Simulation summary

## BaSr3Cu4 (space group P3m1)
r2SCAN+rVV10 results
width of hyperbolic range: 0.00 eV
mean interband ε2 from 800 to 2500 nm: 31

## cristobalite-type BAsO4 (space group I-4)
hybrid DFT (HSE06) results
calculated band gap: 6.85 eV

## alpha-silver gallium oxide (space group R-3m)
r2SCAN+rVV10 results
calculated band gap: 1.10 eV
measured: band gap 2.38 eV (α, delafossite)

## C6H8N2 (space group P21/c)
r2SCAN+rVV10 results
electron effective mass: 2.10 m_e

## Ba4AsPO (space group Cmcm), electron carriers
r2SCAN+SOC results
remark: The undoped crystal's own electrons and holes change the coefficient by 10 μV/K or more up to 10¹⁸ per cm³ at 900 K, and the second set's often at heavier doping and lower temperature too. Those values hang on the gap, and on giving electrons and holes the same relaxation time. r2SCAN usually makes a gap too narrow. HSE06 gives these bands a gap of 1.19 eV
highest power factor over relaxation time (with a coefficient of at least 100 microvolt per K, 900 K): 12 ×10¹⁰ W/(m K² s)

## MoCr2 (space group Fd-3m)
DFT (r2SCAN) results
states at the Fermi level per eV per atom of its element (Mo 4d): 1.63
states at the Fermi level per eV per atom of its element (Cr 3d): 1.14

## SnPb3Ge4Si4 (space group P1)
MACE-MPA-0 (machine-learned potential) results
bulk modulus: 46 GPa

## Sr2CdZnO2Se2 (space group P3m1)
r2SCAN shifted to the HSE06 gap results
refractive index at long wavelengths: 2.18
electronic permittivity: 4.76
refractive index at 589 nm: 2.30
birefringence at long wavelengths: 0.113
birefringence at 589 nm: 0.156
onset of direct absorption at 1 per μm: 2.66 eV

## YCuSe2 (space group P2/m), Y-site vacancy (V_Y), Wyck. 1a, frac. coords. 0 0 0, most defect-favoring growth limit
r2SCAN with HSE06 band edges results
formation energy with Fermi level in mid gap: 0.98 eV

## Cu2OI (space group I-42d)
DFT (r2SCAN) results
volume: 17.9 Å³/atom

## NaTl3Os2O9 (space group Cmcm)
DFT (r2SCAN) results
sizes of spin moments (with spin-orbit coupling, Os): 0.32 μB

## ScRuIn2 (space group Cmcm)
DFT (r2SCAN) results
mean Bader basin volume (Sc): 12.2 Å³
mean Bader basin volume (Ru): 22.6 Å³
mean Bader basin volume (In): 22.2 Å³